First-principles data

Mo6Fe7 [R-3m] by r²SCAN => cell volume (hexagonal axes, Z = 3) 518.3 Å³
In6GaAlN8 [Pm] by GFN1-xTB (tight binding) => cell volume 257.8 Å³, number of formula units Z 1
monoclinic Cd2SiO4 [No. 12] by AM05 => cell volume 153.2 Å³, number of formula units Z 2
Cs4LaH2S2 [P-3m1] by r²SCAN => cell volume 344.0 Å³, number of atoms in the cell 9